First-principles data

When Na2Ca3Si3O10 (C2/c) is calculated with r2SCAN, the mean on site force constant (Na) is 60 N/m, the mean on site force constant (Ca) is 144 N/m, the mean on site force constant (Si) is 739 N/m and the mean on site force constant (O) is 288 N/m.

When ZnTiN2 (Pna21) is calculated with r2SCAN, the mean on site force constant (Zn) is 134 N/m, the mean on site force constant (Ti) is 406 N/m and the mean on site force constant (N) is 252 N/m.

When CoFeGe2O6 (C2/c) is calculated with r2SCAN+U, the mean on site force constant (Co) is 164 N/m, the mean on site force constant (Fe) is 170 N/m, the mean on site force constant (Ge) is 555 N/m and the mean on site force constant (O) is 253 N/m.

When MoW3 (Immm) is calculated with r2SCAN, the mean on site force constant (W) is 286 N/m and the mean on site force constant (Mo) is 280 N/m.